First-principles data

Compound & Space group & Theory & K0 [GPa] \\
\hline
Au3 Er1 & Pmmn & DFT (r2SCAN) & 121 \\